DFT results

| formula | space group | case | theory | remark | formation energy with the Fermi level at midgap [eV] |
|---|---|---|---|---|---|
| M'-LuTaO4 | P2/c | O vacancy, site 4g at 0.27 0.43 -0.0, in the growth that favours it most | r²SCAN with HSE06 band edges | further charges may be stable | -0.17 |
| tellurium (Te) | R-3, No. 148 | N on a lattice site, in the growth environment that most promotes this defect | r²SCAN+rVV10 with HSE06 band edges | - | 3.36 |